compound, symmetry, theory, result
monoclinic GaKSe2, C2/c, r2SCAN+rVV10, "K 3p orbital occupancy per atom 6.0; potassium 3p band centre (filled states only, valence band top at zero) -13.29 eV; Ga 4s orbital occupancy per atom 1.0; gallium 4s band centre (filled states only, valence band top at zero) -6.79 eV; Ga 4p orbital occupancy per atom 1.8; Se 4p orbital occupancy per atom 4.7"
tetragonal Ir4VLa2Si3, P-4m2, DFT (r2SCAN), La 5d orbital occupancy per atom 2.3; centroid of the occupied La 5d PDOS (EF = 0) -2.87 eV; La 4f orbital occupancy per atom 0.2; centroid of the occupied La 4f PDOS (EF = 0) -2.22 eV; V 3d orbital occupancy per atom 3.8; centroid of the occupied V 3d PDOS (EF = 0) -2.24 eV
Sc4Ni13C4, Cmmm, DFT (r2SCAN), Sc 3d orbital occupancy per atom 1.8; centroid of the occupied Sc 3d PDOS (EF = 0) -2.51 eV; Ni 3d orbital occupancy per atom 8.8; centroid of the occupied Ni 3d PDOS (EF = 0) -2.25 eV; C 2p orbital occupancy per atom 3.5; centroid of the occupied C 2p PDOS (EF = 0) -5.84 eV
orthorhombic AgNa2RbBr4, Cmcm, r2SCAN+rVV10, "Rb 4p orbital occupancy per atom 6.0; rubidium 4p band centre (filled states only, valence band top at zero) -9.63 eV; Ag 4d orbital occupancy per atom 9.9; silver 4d band centre (filled states only, valence band top at zero) -2.10 eV; Br 4p orbital occupancy per atom 5.7; bromine 4p band centre (filled states only, valence band top at zero) -1.57 eV"
orthorhombic HfAsTe, Immm, DFT (r2SCAN), Hf 5d orbital occupancy per atom 3.1; centroid of the occupied Hf 5d PDOS (EF = 0) -2.81 eV; As 4s orbital occupancy per atom 1.6; centroid of the occupied As 4s PDOS (EF = 0) -10.94 eV; As 4p orbital occupancy per atom 3.6; centroid of the occupied As 4p PDOS (EF = 0) -3.09 eV
orthorhombic AuCa, Cmcm, DFT (r2SCAN), Au 5d orbital occupancy per atom 9.8; centroid of the occupied Au 5d PDOS (EF = 0) -4.82 eV
Cs3PaSn2S6, C2/m, r2SCAN+rVV10, "Cs 5p orbital occupancy per atom 6.0; cesium 5p band centre (filled states only, valence band top at zero) -8.93 eV; Pa 6d orbital occupancy per atom 2.8; Pa 5f orbital occupancy per atom 1.6; protactinium 5f band centre (filled states only, valence band top at zero) -1.64 eV; Sn 5s orbital occupancy per atom 1.9"
tetragonal Al2GaNi9, P4/mmm, DFT (r2SCAN), Al 3p orbital occupancy per atom 2.4; centroid of the occupied Al 3p PDOS (EF = 0) -4.35 eV
monoclinic Co2Mg3La4, P2/m, DFT (r2SCAN), La 5d orbital occupancy per atom 2.7; centroid of the occupied La 5d PDOS (EF = 0) -1.49 eV; La 4f orbital occupancy per atom 0.1; centroid of the occupied La 4f PDOS (EF = 0) -1.09 eV; Co 3d orbital occupancy per atom 7.8; centroid of the occupied Co 3d PDOS (EF = 0) -1.89 eV
triclinic C26H28CoN4O12, P-1, r2SCAN+rVV10, "C 2p orbital occupancy per atom 2.5; carbon 2p band centre (filled states only, valence band top at zero) -6.22 eV; O 2p orbital occupancy per atom 4.6; oxygen 2p band centre (filled states only, valence band top at zero) -5.19 eV"
Y3RhC4, Immm, DFT (r2SCAN), Y 4d orbital occupancy per atom 1.9; centroid of the occupied Y 4d PDOS (EF = 0) -3.35 eV; Rh 4d orbital occupancy per atom 8.0; centroid of the occupied Rh 4d PDOS (EF = 0) -3.00 eV; C 2p orbital occupancy per atom 3.2; centroid of the occupied C 2p PDOS (EF = 0) -4.36 eV
hexagonal AgSmSi, P-62m, DFT (r2SCAN), Sm 5d orbital occupancy per atom 2.2; centroid of the occupied Sm 5d PDOS (EF = 0) -2.40 eV; Ag 4d orbital occupancy per atom 9.7; centroid of the occupied Ag 4d PDOS (EF = 0) -5.10 eV; Si 3p orbital occupancy per atom 3.2; centroid of the occupied Si 3p PDOS (EF = 0) -2.22 eV
Tl3TmBi2Se6, C2/m, r2SCAN+rVV10, "Tl 6s orbital occupancy per atom 1.9; thallium 6s band centre (filled states only, valence band top at zero) -4.74 eV; Tl 6p orbital occupancy per atom 1.0; Tm 5d orbital occupancy per atom 1.8; Bi 6s orbital occupancy per atom 2.0; bismuth 6s band centre (filled states only, valence band top at zero) -10.44 eV"
trigonal AgKTeCl6, P312, r2SCAN+rVV10, "K 3p orbital occupancy per atom 6.0; potassium 3p band centre (filled states only, valence band top at zero) -12.28 eV; Ag 4d orbital occupancy per atom 9.9; silver 4d band centre (filled states only, valence band top at zero) -1.43 eV; Te 5s orbital occupancy per atom 2.0; tellurium 5s band centre (filled states only, valence band top at zero) -10.87 eV"
cubic SnHgCs2Cl6, Fm-3m, r2SCAN+rVV10, "Cs 5p orbital occupancy per atom 6.0; cesium 5p band centre (filled states only, valence band top at zero) -8.14 eV; Hg 5d orbital occupancy per atom 10; mercury 5d band centre (filled states only, valence band top at zero) -6.79 eV; Sn 5s orbital occupancy per atom 1.9; tin 5s band centre (filled states only, valence band top at zero) -5.23 eV"
triclinic GaZn2F8, P-1, r2SCAN+rVV10, F 2p orbital occupancy per atom 5.6; centroid of the occupied F 2p PDOS (EF = 0) -2.15 eV
triclinic C36H44, P-1, r2SCAN+rVV10, "C 2p orbital occupancy per atom 3.1; carbon 2p band centre (filled states only, valence band top at zero) -5.40 eV; H 1s orbital occupancy per atom 0.7; hydrogen 1s band centre (filled states only, valence band top at zero) -5.46 eV"
Y6AuSb2, P-62m, r2SCAN+rVV10, Sb 5p orbital occupancy per atom 3.8; centroid of the occupied Sb 5p PDOS (EF = 0) -3.26 eV
K2BaCdBiSb, Pmc21, r2SCAN+rVV10, "K 3p orbital occupancy per atom 6.0; potassium 3p band centre (filled states only, valence band top at zero) -14.97 eV; Ba 5p orbital occupancy per atom 6.0; barium 5p band centre (filled states only, valence band top at zero) -13.41 eV; Cd 4d orbital occupancy per atom 10; cadmium 4d band centre (filled states only, valence band top at zero) -8.63 eV"
GdF3, Pnma, DFT (r2SCAN), "Gd 5d orbital occupancy per atom 0.9; gadolinium 5d band centre (filled states only, valence band top at zero) -2.42 eV; Gd 4f orbital occupancy per atom 7.0; gadolinium 4f band centre (filled states only, valence band top at zero) -0.73 eV; F 2p orbital occupancy per atom 5.5; fluorine 2p band centre (filled states only, valence band top at zero) -1.55 eV"
hexagonal La2SrSi6, P6/mmm, DFT (r2SCAN), La 5d orbital occupancy per atom 2.3; centroid of the occupied La 5d PDOS (EF = 0) -2.52 eV; La 4f orbital occupancy per atom 0.2; centroid of the occupied La 4f PDOS (EF = 0) -1.27 eV; Si 3p orbital occupancy per atom 2.9; centroid of the occupied Si 3p PDOS (EF = 0) -3.86 eV
Ba2RhPtBi4, Amm2, r2SCAN+rVV10, Ba 5p orbital occupancy per atom 6.0; centroid of the occupied Ba 5p PDOS (EF = 0) -13.99 eV; Rh 4d orbital occupancy per atom 8.6; centroid of the occupied Rh 4d PDOS (EF = 0) -2.25 eV; Pt 5d orbital occupancy per atom 9.2; centroid of the occupied Pt 5d PDOS (EF = 0) -3.27 eV
V2Co2Ir2ZnAl, P-4m2, DFT (r2SCAN), Zn 3d orbital occupancy per atom 9.9; centroid of the occupied Zn 3d PDOS (EF = 0) -7.47 eV; Al 3p orbital occupancy per atom 2.6; centroid of the occupied Al 3p PDOS (EF = 0) -4.22 eV
triclinic C4H5N3S, P-1, r2SCAN+rVV10, "S 3p orbital occupancy per atom 4.0; sulfur 3p band centre (filled states only, valence band top at zero) -2.56 eV"